TeSeO4 [#62] | HSE06, of the electrons alone, at long wavelengths | n_max − n_min: 0.388 | refractive index n: 1.959
monazite-type strontium selenate | r2SCAN meta-GGA | E_f: -1.9 eV atom⁻¹; vs experiment: formation enthalpy -1143 kJ/mol (298 K)
Tl2MnF5·H2O [#63] | r²SCAN + spin-orbit coupling | orbital magnetic moment of manganese with spins along c: -0.026 μ_B | Mn orbital moment for magnetization along the b axis: -0.006 μ_B
bismuth octaborate [#2] | r2SCAN meta-GGA | static dielectric constant: 7
CrPrSe3 [#62] | r²SCAN with the gap of HSE06, with independent particles | 365 nm k value of the film: 1.40 | Re(ñ) of the film at 365 nm: 3.35
Pt4Ni2Fe3 [#12] | r2SCAN meta-GGA (remark: metallic, and in good metals electrons carry most of the heat) | K/μ: 2.67 | longitudinal wave velocity: 4.72 km/s | transverse acoustic velocity: 2.36 km/s | Debye velocity: 2.64 km/s | Debye temperature θD: 331 K | minimum lattice thermal conductivity κ_min: 0.93 W/(m K)
CuLaO2 [#194] | r2SCAN meta-GGA | frequency of the most intense Raman mode: 333 1/cm | strongest Raman peak area as % of total spectral area: 45 | scattering efficiency of the strongest Raman line: 200 ×10⁻⁹ per cm per sr | Raman scattering efficiency dS/dΩ summed over all modes: 440 ×10⁻⁹ per cm per sr | ⟨ε∞⟩: 4.57
rhombohedral RbSmSe2(10-14)/orthorhombic BaCu2Se2(001) | r²SCAN+rVV10 with HSE06 band edges (remark: 4f levels left out) | hole barrier from RbSmSe2 into BaCu2Se2: -1.05 eV | electron barrier from BaCu2Se2 into RbSmSe2: -0.23 eV